DFT results

According to DFT (r2SCAN), the lanthanum gold tin antimonide La₂Au₄SnSb (space group P3̄m1, trigonal) has a unit cell volume (8 atoms) of 193.7 Å³.
At the SevenNet-0 (machine-learned potential) level, Y2Si3P4O3 (space group P-421m) shows a unit cell volume of 442.1 Å³, a number of formula units Z of 2 and a volume per atom of 18.42 Å³.
According to DFT (PBE), infinite-layer CaCuO₂ has a unit cell volume (4 atoms) of 48.15 Å³ and a volume per atom of 12.04 Å³.
At the MACE-MPA-0+D3(BJ) (machine-learned potential) level, Zn₂Sn₂GeO₈ (space group C2, monoclinic) shows a unit cell volume of 311.0 Å³ and a number of atoms in the cell of 26.
According to PET-MAD-S 1.6 (machine-learned potential), intermetallic WCu₂In (space group P4/mmm, tetragonal) has a unit cell volume of 59.89 Å³, a number of atoms in the cell of 4 and a volume per atom of 14.97 Å³.
At the r2SCAN+D3(BJ) level, InGaSSe (space group Cm, monoclinic) shows a unit cell volume of 611.6 Å³ and a number of formula units Z of 6.
According to PET-OMat-S (machine-learned potential), Sr₆SbP₅ (space group P31m, trigonal) has a unit cell volume of 362.9 Å³ and a number of formula units Z of 1.
According to r2SCAN+D3(BJ)-ATM, As₄Te₂S (space group R3̄m, rhombohedral) has a unit cell volume (hexagonal axes) of 520.5 Å³ and a number of atoms in the cell of 21.
At the DFT (r2SCAN) level, copper indium sulfide (CuInS₂) (space group R3m, rhombohedral) shows a unit cell volume (hexagonal axes, Z = 3) of 254.8 Å³.
According to DFT (LDA), Sc₃Ru₃Ge₂Si (space group P6̄2m, hexagonal) has a unit cell volume of 136.3 Å³ and a number of formula units Z of 1.
At the r2SCAN+rVV10 level, Li₁₂Sc₄SO₁₁ (space group Amm2, orthorhombic) shows a unit cell volume of 649.8 Å³ and a number of atoms in the cell of 56.
At the DFT (r2SCAN) level, SrLaSi₄N₇ (space group P6₃mc, hexagonal) shows a unit cell volume of 328.6 Å³ and a number of formula units Z of 2.
At the DFT (PBE) level, TaGeSi (space group Fdd2, orthorhombic) shows a unit cell volume (24 atoms) of 376.1 Å³.
At the SevenNet-0 (machine-learned potential) level, Rb₂IrO₂F₄ (space group C2/m, monoclinic) shows a unit cell volume of 313.0 Å³, a number of formula units Z of 2 and a volume per atom of 17.39 Å³.
According to DFT (r2SCAN), the scandium silver germanide Sc₂Ag₃Ge₃ (space group Amm2, orthorhombic) has a unit cell volume (Z = 4) of 585.9 Å³.
At the vdW-DF-cx level, intermetallic V₂MnCo (space group P4/mmm, tetragonal) shows a unit cell volume of 46.49 Å³ and a number of formula units Z of 1.
At the DFT (PBE) level, intermetallic Co₉PtNi₂ (space group P4/mmm, tetragonal) shows a unit cell volume of 136.6 Å³ and a number of formula units Z of 1.
According to r2SCAN+rVV10, the indium telluride In₂Te (space group Pnma, orthorhombic) has a unit cell volume of 386.2 Å³ and a number of formula units Z of 4.
At the PET-OMAD-S (machine-learned potential) level, Ga3Al3NSb5 (space group P3m1) shows a unit cell volume of 309.3 Å³ and a number of atoms in the cell of 12.
At the DFT (PBEsol) level, Ca3MgPd2Cd4 (space group P4/mbm) shows a unit cell volume of 446.4 Å³, a number of formula units Z of 2 and a volume per atom of 22.32 Å³.
According to DFT (LDA), BaMgC₂O₆ (space group R3̄, rhombohedral) has a unit cell volume (hexagonal axes) of 346.4 Å³ and a number of formula units Z of 3.
At the DFT (r2SCAN) level, Zn₂Mg₂S₃Se (space group Pmm2, orthorhombic) shows a unit cell volume of 174.7 Å³ and a number of formula units Z of 1.
According to rigid-ion Morse (force field), TiSiO4 (space group C2221) has a unit cell volume (Z = 8) of 909.5 Å³.
According to r2SCAN+U+rVV10, TeSO₆ (space group P1̄, triclinic) has a unit cell volume (16 atoms) of 201.4 Å³ and a volume per atom of 12.59 Å³.
At the DFT (PBE) level, Al(HF2)3 (space group P6322) shows a unit cell volume (20 atoms) of 244.2 Å³ and a volume per atom of 12.21 Å³.
At the DFT (r2SCAN) level, SrTaF7 (space group P21) shows a unit cell volume (18 atoms) of 289.6 Å³.
According to DFT (r2SCAN), the titanium tantalum carbide TiTaC₂ (space group P4/mmm, tetragonal) has a unit cell volume (4 atoms) of 42.62 Å³.
At the r2SCANh level, the mercury titanium oxide HgTi₂O₅ (space group P1̄, triclinic) shows a unit cell volume of 263.4 Å³ and a number of atoms in the cell of 16.
At the AM05 level, the hafnium zirconium iridium arsenide HfZrIr₂As₂ (space group P4̄m2, tetragonal) shows a unit cell volume of 111.6 Å³ and a number of formula units Z of 1.
At the DFT (r2SCAN) level, the titanium niobium arsenide TiNbAs (space group P4/nmm, tetragonal) shows a unit cell volume of 97.32 Å³ and a number of formula units Z of 2.
According to r2SCAN+D4, SbOF (space group P212121) has a unit cell volume of 200.0 Å³, a number of atoms in the cell of 12 and a volume per atom of 16.67 Å³.
According to PBE+D3(BJ), LiSbO₂ (space group P3m1, trigonal) has a unit cell volume of 59.21 Å³ and a number of atoms in the cell of 4.